First-principles data

1. lithium iridium fluoride (Li3IrF6) [R3, No. 146], point defect H_i: the study of a defect (r2SCAN, against HSE06's band edges) ΔHf of the defect at EF = E_VBM + Eg/2 in its most favorable growth limit 2.19 eV
2. Pb2TeO5 [C2/c, No. 15], point defect K_Pb: the study of a defect (r2SCAN, against HSE06's band edges) ΔHf of the defect at EF = E_VBM + Eg/2 in its most favorable growth limit 0.14 eV
3. cesium palladium arsenide (Cs2PdAs2) [Cmcm, No. 63], point defect H_i: the study of a defect (r2SCAN+rVV10, against HSE06's band edges) ΔHf of the defect at EF = E_VBM + Eg/2 in its most favorable growth limit 1.26 eV
4. Y2Se3 [Fddd], As on Se's site: the study of a defect (r2SCAN+rVV10, against HSE06's band edges, with one trapped carrier's self-interaction removed) ΔHf of the defect at EF = E_VBM + Eg/2 in its most favorable growth limit 1.42 eV
5. Pr2O2Te [I4/mmm, No. 139], point defect Ca_Pr: the study of a defect (r2SCAN, against HSE06's band edges) ΔHf of the defect at EF = E_VBM + Eg/2 in its most favorable growth limit -0.23 eV
6. lutetium telluride (Lu2Te3) [Fddd, No. 70], point defect H_i: the study of a defect (r2SCAN+rVV10, against HSE06's band edges) ΔHf of the defect at EF = E_VBM + Eg/2 in its most favorable growth limit 1.68 eV
7. potassium bismuth selenide (K3Bi7Se12) [P-3, No. 147], point defect Pb_Bi: the study of a defect (r2SCAN+rVV10, against HSE06's band edges) ΔHf of the defect at EF = E_VBM + Eg/2 in its most favorable growth limit 0.31 eV
8. Tm2TeS2 [Immm, No. 71], point defect P_S: the study of a defect (r2SCAN+rVV10, against HSE06's band edges, with one trapped carrier's self-interaction removed) ΔHf of the defect at EF = E_VBM + Eg/2 in its most favorable growth limit 1.19 eV